Computed values

1. IrGa on AlN(0001): r²SCAN specific interface energy γ_i 1.64 J m⁻²
2. AuCu3/6H-SiC(0001) interface: r²SCAN specific interface energy γ_i 1.65 J m⁻²
3. TaNi2Ga/ZnO(0001) interface: r²SCAN specific interface energy γ_i -0.80 J m⁻²
4. Ni5Ga3/Ge(111) interface: r²SCAN specific interface energy γ_i 0.69 J m⁻²